## VGa3 (space group Pm-3n)
WC results
remark: not the ground state
net magnetic moment: 1.93 μB/formula unit